{"compound": "Mg2TaN3", "space_group": "C2/m", "method": "PET-OMAD-S (machine-learned potential)", "compression modulus [GPa]": 188}
{"compound": "monoclinic C12H18Br2", "space_group": "P2_1/c", "method": "DFT-r2SCAN", "r2SCAN band gap without spin-orbit coupling [eV]": 4.70}
{"compound": "rhombohedral Bi3InO6", "space_group": "R-3", "system": "substitutional Fe impurity at the In site (Fe_In), site 3a at 0 0 0", "method": "r²SCAN with HSE06 band edges", "remark": "further charges may be stable", "no-phonon line energy for electron trapping by the defect in charge state +1 [eV]": 2.39}
{"compound": "orthorhombic MgPdAg14", "space_group": "Amm2", "method": "DFT-r2SCAN", "average Bader volume of Mg [Å³]": 6.2, "average Bader volume of Pd [Å³]": 19.7, "average Bader volume of Ag [Å³]": 17.7}
{"compound": "tetragonal RuPdPt2", "space_group": "P4/mmm", "method": "DFT-r2SCAN", "shear modulus [GPa]": 103, "elastic modulus [GPa]": 274, "Poisson's ratio ν": 0.32, "mass per unit volume [g/cc]": 16.9, "bulk modulus B [GPa]": 258, "universal elastic anisotropy (AU)": 0.17}
{"compound": "orthorhombic Mg2InNbN4", "space_group": "Pmn2_1", "method": "DFT-r2SCAN", "remark": "signs depend on the cell's orientation", "Pockels tensor component r51 [pm/V]": -1.23, "Pockels tensor component r13 [pm/V]": -0.97, "Pockels tensor component r23 [pm/V]": -0.77, "Pockels tensor component r42 [pm/V]": -0.75, "Pockels tensor component r33 [pm/V]": 0.03}
{"compound": "Ta7B2C6", "space_group": "P-3m1", "system": "interstitial H", "method": "DFT-r2SCAN", "E_bind (single H interstitial) [eV]": -1.91, "V(host + one H atom) − V(host) [Å³]": 2.7, "change in total magnetic moment of the cell on adding one H atom [Bohr magnetons]": 0.00}
{"compound": "SbInPAs", "space_group": "R3m", "system": "at 4 GPa", "method": "DFT (LDA)", "density of states N(E) averaged over approximately EF ± 0.2 eV [states/eV per atom]": 0.245, "average Fermi velocity [10⁵ m/s]": 5.484}
{"compound": "rhombohedral Zr6RhZn", "space_group": "R-3", "method": "DFT-r2SCAN", "σ_abs/V for a small spherical nanoparticle in water at λ = 400–700 nm [μm²/μm³]": 15, "σ_abs/V for a small spherical nanoparticle in water at λ = 700–1350 nm [μm²/μm³]": 3.6}
{"compound": "SmVO4", "space_group": "I41/a", "system": "electrons", "method": "DFT-HSE06", "peak τ-scaled power factor σS²/τ at 300 K [×10¹⁰ W/(m K² s)]": 22, "peak τ-scaled power factor σS²/τ at 600 K [×10¹⁰ W/(m K² s)]": 38, "peak τ-scaled power factor σS²/τ at 900 K [×10¹⁰ W/(m K² s)]": 40}
{"compound": "Mg6Rh5Pt", "space_group": "Immm", "method": "DFT-r2SCAN", "compression modulus [GPa]": 130}
{"compound": "monoclinic ZrTeS", "space_group": "P2_1/m", "method": "r²SCAN+rVV10", "average volume per atom [Å³/atom]": 28.1}
{"compound": "tetragonal RuAu2Zn5", "space_group": "I4/mmm", "method": "DFT-r2SCAN", "second-order elastic constant C11 [GPa]": 191, "second-order elastic constant C12 [GPa]": 104, "second-order elastic constant C13 [GPa]": 123, "second-order elastic constant C33 [GPa]": 172, "second-order elastic constant C44 [GPa]": 69.0, "second-order elastic constant C66 [GPa]": 46.4}
{"compound": "monoclinic HfRh2Pt8", "space_group": "C2/m", "method": "DFT-r2SCAN", "ρλ product along the least favorable axis [×10⁻¹⁶ Ω m²]": 14.6, "spin polarization of the current [%]": -3}
{"compound": "monoclinic Na3RhTi2S6", "space_group": "C2/m", "method": "DFT-r2SCAN", "net magnetization [μB/atom]": 0.17}
{"compound": "cubic Ce3ThO8", "space_group": "Pm-3m", "method": "DFT-r2SCAN", "ΔHf [eV/atom]": -3.83}
{"compound": "tetragonal ScCuIn5", "space_group": "P4/mmm", "method": "DFT-r2SCAN", "Vzz(Sc) [×10²¹ V/m²]": -0.41, "asymmetry parameter of the electric field gradient at Sc": 0.00, "magnitude of CQ(Sc) [MHz]": 2.20, "Sc NQR frequency ν_NQR (highest line) [MHz]": 0.471, "Vzz(Cu) [×10²¹ V/m²]": 0.55, "asymmetry parameter of the electric field gradient at Cu": 0.00}
{"compound": "GaP", "system": "Ga vacancy (V_Ga)", "method": "DFT-HSE06", "remark": "further charges may be stable", "(3+/1+) thermodynamic transition level above the valence band edge [eV]": 0.42, "(3+/1+) thermodynamic transition level below the conduction band edge [eV]": 1.84, "(1+/2−) thermodynamic transition level above the valence band edge [eV]": 1.06, "(1+/2−) thermodynamic transition level below the conduction band edge [eV]": 1.21, "(2−/3−) thermodynamic transition level above the valence band edge [eV]": 1.30, "(2−/3−) thermodynamic transition level below the conduction band edge [eV]": 0.97}
{"compound": "BaCaTi2N4", "space_group": "P4mm", "method": "r²SCAN shifted to the HSE06 gap", "static index of refraction (electronic only)": 2.65, "optical dielectric constant": 7.01, "n at 589 nm": 2.88, "birefringence in the long-wavelength limit": 0.057, "birefringence at a wavelength of 589 nm": 0.027, "optical absorption edge at 1 μm⁻¹ (direct transitions only) [eV]": 1.95}
{"compound": "spinel MgCo2O4", "system": "at 600 K", "method": "r²SCAN+U", "percentage ratio of third-order to harmonic forces under classical thermal sampling": 18, "four-phonon share of heat-carrying phonon scattering in per cent": 5, "coherence contribution to lattice thermal conductivity in percent": 3}
{"compound": "Si2N2O (010) on an Ag2SO4 (001) substrate, fit 2", "method": "r²SCAN+rVV10", "interface separation energy [J m⁻²]": 1.85, "smallest cross-interface atomic separation [Å]": 1.72, "interface dipole potential [eV]": 0.215}
{"compound": "cubic Hf3TiN4", "space_group": "Pm-3m", "method": "DFT-r2SCAN", "interband part of Im ε(ω) at a photon energy of 0.5 eV": 44, "interband part of Im ε(ω) at a photon energy of 0.75 eV": 15, "interband part of Im ε(ω) at a photon energy of 1 eV": 7.3, "interband part of Im ε(ω) at a photon energy of 1.25 eV": 5.3, "interband part of Im ε(ω) at a photon energy of 1.5 eV": 5.7, "interband part of Im ε(ω) at a photon energy of 2 eV": 2.0}
{"compound": "orthorhombic Ba2MnSbSe5", "space_group": "Cmc2_1", "method": "r²SCAN+rVV10", "Ba 5d partial density of states at the Fermi level per eV per Ba atom": 0.066, "Mn 3d partial density of states at the Fermi level per eV per Mn atom": 0.58, "Sb 5s partial density of states at the Fermi level per eV per Sb atom": 0.17, "Sb 5p partial density of states at the Fermi level per eV per Sb atom": 0.044, "Se 4p partial density of states at the Fermi level per eV per Se atom": 0.52}
{"compound": "hexagonal LaPtPdIn(11-20) slab", "space_group": "P-6m2", "system": "6.9 Å film", "method": "r²SCAN+SOC", "remark": "doubtful: it includes the strain energy of another functional's geometry", "γ_surf [J m⁻²]": 1.12}